Calculated properties

Calculations on Sc2Zr2CoNiZn2 (I4mm) with MS-B86bl yield a unit cell volume (Z = 2) of 275.1 Å³.
Calculations on Ge1 Hf1 Se1 Te3 (No. 36) with PET-OMAD-S+D3(BJ) (machine-learned potential) yield a unit cell volume of 610.1 Å³ and a number of atoms in the cell of 24.
Calculations on InAl4Sb5 (Imm2) with r2SCAN+rVV10 yield a unit cell volume (20 atoms) of 604.0 Å³.
With r²SCAN, we obtain for Cr1 I3 O9 (No. 173) a unit cell volume of 382.2 Å³ and a number of formula units Z of 2.
Calculations on Au1 Pt1 Rh1 Zn3 Zr3 (No. 174) with r²SCAN yield a unit cell volume (9 atoms) of 156.6 Å³.
Calculations on La4Ga6O15 (Ima2) with r²SCAN yield a unit cell volume of 1357 Å³ and a number of formula units Z of 4.
With PBEsol, we obtain for rock-salt CsCl (No. 225) a unit cell volume of 328.8 Å³ and a number of atoms in the cell of 8.
With r²SCAN, we obtain for C8 Ta5 W3 (No. 166) a unit cell volume (hexagonal axes, 48 atoms) of 519.3 Å³.
Calculations on K1 La1 O4 Rb1 Y1 (No. 10) with WC yield a unit cell volume of 139.5 Å³ and a number of atoms in the cell of 8.
With r²SCAN, we obtain for C4 Ti5 V1 (No. 12) a unit cell volume (20 atoms) of 234.0 Å³.
Calculations on Au2 Si2 Sr1 (No. 139) with PBEsol yield a unit cell volume of 193.9 Å³ and a number of atoms in the cell of 10.
Calculations on Ga3 Ir1 La1 (No. 107) with PBEsol yield a unit cell volume (10 atoms) of 195.8 Å³.